According to MACE-MPA-0 (machine-learned potential), SnSi3C2Ge2 [No. 8] has a volume of the conventional unit cell (16 atoms) of 259.0 Å³.
At the PET-OMat-S (machine-learned potential) level, La2Ni3MnGa4 [P-4m2] shows a volume of the conventional unit cell of 179.8 Å³, a number of formula units Z of 1 and a volume per atom of 17.98 Å³.
According to BEEF-vdW, CdHg6Te7 [No. 160] has a volume of the conventional unit cell (hexagonal axes, 42 atoms) of 1604 Å³.
According to vdW-DF2, BaRuP [No. 129] has a volume of the conventional unit cell of 172.9 Å³ and a number of atoms in the cell of 6.
At the PBE+U level, NaLi2VF8 [No. 63] shows a volume of the conventional unit cell of 653.3 Å³ and a number of atoms in the cell of 48.
According to r2SCAN+rVV10, GaOBr [No. 29] has a volume of the conventional unit cell (12 atoms) of 253.2 Å³ and a volume per atom of 21.10 Å³.
According to r2SCAN+U, Rb2UCl4F2 [C2/m] has a volume of the conventional unit cell (18 atoms) of 495.7 Å³.
According to vdW-DF3-opt2, SiGe4C [P3m1] has a volume of the conventional unit cell (Z = 1) of 113.6 Å³.
According to PBE, Fe2Cr3S6 [No. 148] has a volume of the conventional unit cell (hexagonal axes) of 512.2 Å³ and a number of formula units Z of 3.
According to r2SCAN, La2BC [No. 12] has a volume of the conventional unit cell of 386.9 Å³ and a number of atoms in the cell of 16.
According to r2SCAN, Li2MgPd2 [R-3m] has a volume of the conventional unit cell (hexagonal axes) of 223.5 Å³ and a number of atoms in the cell of 15.
According to PET-OMat-S (machine-learned potential), Mg4GeSiO8 [No. 216] has a volume of the conventional unit cell of 562.1 Å³ and a number of formula units Z of 4.